Calculated properties

With r2SCAN, we obtain for monoclinic Sc4AsP2Se in P2/m a stiffness matrix element C44 of 79.0 GPa, a stiffness matrix element C55 of 79.2 GPa, a stiffness matrix element C66 of 67.6 GPa, a stiffness matrix element C15 of -17.5 GPa, a stiffness matrix element C25 of 17.4 GPa and a stiffness matrix element C35 of -0.4 GPa.
With HSEsol, we obtain for Fr3HBr2 in P-3m1 (on the lattice of Fr3HCl2) a calculated Eg of 3.56 eV.
With r2SCAN shifted to the HSE06 gap, we obtain for rhombohedral InY3O6 in R-3 a refractive index in the long-wavelength limit of 1.90, an ε∞ of 3.60, a refractive index at 589 nm of 1.93, a long-wavelength Δn of 0.006, a Δn at 589 nm of 0.006 and a Vd of 43.
With r2SCAN+rVV10, we obtain for tetragonal La5Sb4As in I4/mmm a stiffness matrix element C11 of 103 GPa, a stiffness matrix element C12 of 56.7 GPa, a stiffness matrix element C13 of 17.3 GPa, a stiffness matrix element C33 of 145 GPa, a stiffness matrix element C44 of 23.1 GPa and a stiffness matrix element C66 of 63.3 GPa.
Calculations on Mg2HgZnSe4 in I-42m with r2SCAN+rVV10 yield a volume per atom of 25.7 Å³/atom.
With HSE06, we obtain for rhombohedral W4Ta in R-3m ((11-20) biaxial strain, ε∥ = +2%, ε⊥ = 0) a density of electronic states g(E) within roughly 0.2 eV on either side of the Fermi level of 0.321 states/eV per atom, a total energy per atom referenced to zero strain of 25.73 meV atom⁻¹ and a mean biaxial stress (tension positive) of 12.40 GPa.
With r2SCAN, we obtain for Ba2OsO6 in Fm-3m a ΔHf of -2.08 eV atom⁻¹.
Calculations on tetragonal Zn2Pd5La2 in P4/mmm with r2SCAN yield a mean atoms-in-molecules (AIM) charge on La of 1.56 e, a mean atoms-in-molecules (AIM) charge on Pd of -0.61 e and a mean atoms-in-molecules (AIM) charge on Zn of -0.05 e.
Calculations on trigonal Zn8TiHf3 in P3m1 with r2SCAN yield a titanium electric field gradient (Vzz) of -0.40 ×10²¹ V/m², a (Vxx − Vyy)/Vzz at the Ti site of 0.00, an absolute value of eQV_zz/h at the titanium nucleus of 2.41 MHz and a highest Ti NQR frequency of 0.516 MHz.
Calculations on the cubic ZrO2(110)/trigonal AlPO4(10-10) heterointerface with r2SCAN+rVV10 with HSE06 band edges yield a barrier height for holes going from ZrO2 to AlPO4 of 1.95 eV and a barrier height for electrons going from AlPO4 to ZrO2 of -0.89 eV.
With r2SCAN+rVV10, we obtain for trigonal Sn3MoS2Se6 in P3m1 a ΔHf of -0.42 eV atom⁻¹.
Calculations on K3Ra2AmO6 in C2/m with r2SCAN yield an average Bader volume of K of 20.9 Å^3, an average Bader volume of Ra of 28.9 Å^3, an average Bader volume of Am of 15.0 Å^3 and an average Bader volume of O of 17.4 Å^3.
Calculations on a Ti_{Al} center in monoclinic AlLiSi2O6 in C2/c with r2SCAN with HSE06 band edges yield a N_unpaired (q = +1) of 0.00, a N_unpaired (q = 0) of 1, a N_unpaired (q = -1) of 2 and a N_unpaired (q = -3) of 0.00.
With r2SCAN, we obtain for orthorhombic SnIn5Sr6 in Cmmm an imaginary part of the interband dielectric function at 0.5 eV of 58, an imaginary part of the interband dielectric function at 0.75 eV of 32, an imaginary part of the interband dielectric function at 1 eV of 23, an imaginary part of the interband dielectric function at 1.25 eV of 20, an imaginary part of the interband dielectric function at 1.5 eV of 17 and an imaginary part of the interband dielectric function at 2 eV of 9.2.
Calculations on cubic PdRhYLa in F-43m with r2SCAN yield a bare Drude plasma energy of 5.23 eV, a lowest plasmon energy of 10.14 eV, a negative of the ratio of the real to the imaginary part of the permittivity at 633 nm of 0.03, an absorptance averaged over the solar spectrum in the opaque limit of 44 %, a fraction of daylight transmitted by a 10-nm-thick film of 31 % and an average imaginary part of the interband relative permittivity (800–2500 nm) of 21.
With r2SCAN, we obtain for hexagonal Rh3Sc3Ge2As in P-62m a scandium electric field gradient (Vzz) of 0.22 ×10²¹ V/m², a (Vxx − Vyy)/Vzz at the Sc site of 0.36, an absolute value of eQV_zz/h at the scandium nucleus of 1.19 MHz, a highest Sc NQR frequency of 0.253 MHz, a rhodium electric field gradient (Vzz) of 1.59 ×10²¹ V/m² and a (Vxx − Vyy)/Vzz at the Rh site of 0.75.